Crystal; Space group; Method; Result
ordered In0.6Al0.4As0.8Sb0.2; R3m, No. 160; r²SCAN; "volume of the unit cell (hexagonal axes, 30 atoms) 822.1 Å³; volume per atom 27.40 Å³"
1144-type KCaFe4As4; -; PBE; "volume of the unit cell 188.4 Å³; number of formula units Z 1; volume per atom 18.84 Å³"
RhLi7; Fm-3m; LDA; "volume of the unit cell 466.2 Å³; number of formula units Z 4"
C15 ScAl2; -; r²SCAN; volume of the unit cell (Z = 8) 431.5 Å³
K3TaSeTe3; R3m, No. 160; SevenNet-0 (machine-learned potential); "volume of the unit cell (hexagonal axes) 908.1 Å³; number of atoms in the cell 24; volume per atom 37.84 Å³"
ScZrTc4; P63mc; r²SCAN; volume of the unit cell (Z = 2) 202.6 Å³
double perovskite Cs2CuInBr6; -; SevenNet-0 (machine-learned potential); "volume of the unit cell 1308 Å³; number of formula units Z 4; volume per atom 32.71 Å³"
LuAlO3; R-3c, No. 167; HSE06; "volume of the unit cell (hexagonal axes) 296.4 Å³; number of formula units Z 6"
LiInSi; F-43m; LAK; "volume of the unit cell 250.2 Å³; number of atoms in the cell 12"
RuCoCu4Al6; P2/m; LDA; "volume of the unit cell 157.8 Å³; number of atoms in the cell 12"
Ba(OH)2·H2O; Pmc21, No. 26; r²SCAN+rVV10; "volume of the unit cell 165.8 Å³; number of formula units Z 2"
HgCd3Se3Te; P3m1, No. 156; PBEsol; "volume of the unit cell 237.7 Å³; number of formula units Z 1"
MgGaAlSe2TeS; P1; r²SCAN; "volume of the unit cell 185.2 Å³; number of formula units Z 1"
Zr2Fe3Ni9P7; P-6, No. 174; PBEsol; "volume of the unit cell (Z = 1) 242.3 Å³; volume per atom 11.54 Å³"
NaCl-type BaS; -; r²SCAN; volume of the unit cell (Z = 4) 264.8 Å³
LaMn2SiGeC; P4mm, No. 99; HISS; "volume of the unit cell 99.57 Å³; number of atoms in the cell 6"
Ti3PtS4Te4; P2/m, No. 10; rev-vdW-DF2; "volume of the unit cell (Z = 1) 279.1 Å³; volume per atom 23.26 Å³"
Ta5WMo6; Immm, No. 71; r²SCAN; "volume of the unit cell 395.3 Å³; number of atoms in the cell 24"
Hf3C; Immm, No. 71; HSEsol; "volume of the unit cell 144.0 Å³; number of formula units Z 2"
IrPt2Sn4; R-3m, No. 166; PBEsol; volume of the unit cell (hexagonal axes, 21 atoms) 436.0 Å³
KC2N2I; C2/m, No. 12; r²SCAN; "volume of the unit cell 302.2 Å³; number of formula units Z 2"
Mg2GeS4; I-42m, No. 121; r²SCAN; "volume of the unit cell 337.0 Å³; number of atoms in the cell 14"
Ba2P; Pnnm, No. 58; HSE12s; "volume of the unit cell 277.3 Å³; number of atoms in the cell 6"
Sc8Pt4Cu2ZnCd; P2/m; PBEsol; "volume of the unit cell (16 atoms) 280.8 Å³; volume per atom 17.55 Å³"
SbInSe2Te; R3m, No. 160; PBE+D3(BJ); "volume of the unit cell (hexagonal axes, 15 atoms) 412.2 Å³; volume per atom 27.48 Å³"
HfVO4; Pc, No. 7; PBE; "volume of the unit cell 129.1 Å³; number of atoms in the cell 12"
Na2MnCl4; Pbam, No. 55; PBE; "volume of the unit cell (14 atoms) 325.0 Å³; volume per atom 23.21 Å³"
B2NAs; P-4m2, No. 115; PBEsol; "volume of the unit cell 37.88 Å³; number of atoms in the cell 4"
Ba2PbRuO6; C2/m, No. 12; MACE-MPA-0 (machine-learned potential); "volume of the unit cell 305.7 Å³; number of atoms in the cell 20; volume per atom 15.28 Å³"
Pb; Fm-3m; r²SCAN+rVV10; "volume of the unit cell 122.7 Å³; number of atoms in the cell 4"
Zr5Nb9C4; P4mm, No. 99; r²SCAN; "volume of the unit cell 293.2 Å³; number of formula units Z 1; volume per atom 16.29 Å³"
Ca2Zr4Ta4C9; R-3m, No. 166; r²SCAN; "volume of the unit cell (hexagonal axes, 57 atoms) 766.1 Å³; volume per atom 13.44 Å³"